DFT results

Formula  Space group  Functional  Remark  Result
ordered GeSe₀.₇₅Te₀.₂₅  #11  DFT-LDA  doubtful: it relaxed to a cell whose proportions differ from the given one's by over 8%  cell volume V 357.9 Å³; number of atoms in the cell 16
Ca1 La1 N3 Nb2 O3  #6  HSE06 hybrid DFT  -  unit cell volume 261.0 Å³; number of formula units Z 2
Al1 Ga2 In3 N6  #156  GFN1-xTB (tight binding)  -  unit-cell volume 179.6 Å³; number of formula units Z 1
Al1 Ga6 N3 P4  #160  DFT (PBEsol)  -  volume of the conventional unit cell (hexagonal axes, Z = 3) 678.5 Å³; volume per atom 16.15 Å³
Cu4 O8 Si1 Sn1  #12  DFT (PBEsol)  -  unit cell volume 293.0 Å³; number of formula units Z 2
Na1 O6 S2 Tl1  #160  r2SCAN meta-GGA  -  unit cell volume (hexagonal axes) 498.0 Å³; number of atoms in the cell 30; volume per atom 16.60 Å³
K2NiMnS4  Fddd  r2SCAN meta-GGA  -  unit cell volume 1560 Å³; number of atoms in the cell 64; volume per atom 24.37 Å³
hexagonal close-packed Lu  -  DFT (PBEsol)  -  volume of the conventional unit cell (2 atoms) 55.19 Å³
Cu1 O8 Re2  #2  r2SCAN+rVV10  -  unit cell volume (11 atoms) 165.7 Å³
Au1 Ca1 Cd3  #107  HSE12+SOC  -  unit cell volume (10 atoms) 243.5 Å³
Cl5 Cs2 Mo1  #123  HSE06 hybrid DFT  not the ground state  unit cell volume 287.6 Å³; number of formula units Z 1
Ge1 Pd1 Se1  #198  r2SCAN+rVV10  -  volume of the conventional unit cell (12 atoms) 222.5 Å³
Au1 In2 Ni2  #156  MACE-MPA-0 (machine-learned potential)  -  unit cell volume (5 atoms) 87.51 Å³
Nb4 Ni1  #69  r2SCAN meta-GGA  -  unit-cell volume 328.3 Å³; number of formula units Z 4
Eu1 Mg2 Sb2  #164  r2SCAN+rVV10  -  volume of the conventional unit cell (Z = 1) 145.4 Å³; volume per atom 29.08 Å³
Ca1 F6 Mn1 Rb2  #123  PBE+U  -  cell volume V 171.8 Å³; number of formula units Z 1